DFT results

When yttrium aluminum gallium nitride (YAlGa₂N₄) in I4̄ is calculated with DFT (PBEsol), the cell volume V is 200.8 Å³ and the number of atoms in the cell is 16.
We ran PBE+U on GdLaCo₁₀ intermetallic in Pmmm and found that its cell volume V (Z = 1) is 170.8 Å³.
We ran PET-OMAD-S (machine-learned potential) on FeB-type LaSi in Pnma and found that its cell volume V is 198.3 Å³ and its number of atoms in the cell is 8.
We ran SOGGA on manganese gallium germanide (MnGaGe) in P4/nmm and found that its cell volume V is 85.56 Å³ and its number of formula units Z is 2.